When tetragonal Pt4Sr4Si (space group P4_2/n) is calculated with r2SCAN, the ε″ (interband, 0.5 eV) is 51, the ε″ (interband, 0.75 eV) is 42, the ε″ (interband, 1 eV) is 24, the ε″ (interband, 1.25 eV) is 22, the ε″ (interband, 1.5 eV) is 16 and the ε″ (interband, 2 eV) is 11.
When orthorhombic RhHfY (space group Pnma) is calculated with r2SCAN, the ε″ (interband, 0.5 eV) is 69, the ε″ (interband, 0.75 eV) is 39, the ε″ (interband, 1 eV) is 25, the ε″ (interband, 1.25 eV) is 19, the ε″ (interband, 1.5 eV) is 20 and the ε″ (interband, 2 eV) is 17.